Calculated properties

Compound	Symmetry	Method	Result
tetragonal BaIn2Te4	P4/nbm	WC	formation energy -0.79 eV/atom
monoclinic MgNiIr2	Cm	r2SCAN	electrons per atom (filled shells, Ni 3d) 8.9; band centre from the Fermi level (filled shells, Ni 3d) -1.68 eV; electrons per atom (filled shells, Ir 5d) 8.1; band centre from the Fermi level (filled shells, Ir 5d) -3.41 eV